| crystal | space group | case | method | result |
|---|---|---|---|---|
| orthorhombic VZnO3 | Pnma | - | r²SCAN+U shifted to the HSE06 gap | refractive index at long wavelengths 2.51; electronic permittivity 6.32; refractive index at 589 nm 2.74; birefringence at long wavelengths 0.354; birefringence at 589 nm 0.515; onset of direct absorption at 1 per μm 2.36 eV |
| Mo8Re4CdSb2 | I4/mmm | - | DFT (r2SCAN) | density 11.56 g/cm³; energy above competing phases 112 meV/atom; cohesive energy 5.34 eV/atom; states at Fermi level 0.60 per eV per atom |
| trigonal Ga2ScLu3Sr9O18 | P-3 | - | DFT (r2SCAN) | volume 14 Å³/atom |
| tetragonal Al2CuCo | P4/mmm | lattice fixed to that of RuCuAl2 | DFT (r2SCAN) | lowest optical phonon at the zone centre (negative if imaginary) 146.4 cm⁻¹ |